DFT results

According to PBEsol+DMFT at 600 K, paramagnetic, tetragonal MnBeSiO4 (space group I-4, No. 82) (double counting: following, kelvin: 600) has a theoretical energy gap of the paramagnetic state from dynamical mean-field theory of 5.5 eV, a maximum persistent local magnetic moment along one axis in the paramagnetic state (DMFT) of 4.9 Bohr magnetons and a largest single-axis instantaneous local moment from dynamical mean-field theory of 4.88 Bohr magnetons. At the PBEsol+DMFT at 600 K, paramagnetic level, tetragonal CoMg3O4 (space group I4/mmm, No. 139) (double counting: following, kelvin: 600) shows a theoretical energy gap of the paramagnetic state from dynamical mean-field theory of 4.4 eV, a maximum persistent local magnetic moment along one axis in the paramagnetic state (DMFT) of 2.9 Bohr magnetons and a largest single-axis instantaneous local moment from dynamical mean-field theory of 2.88 Bohr magnetons.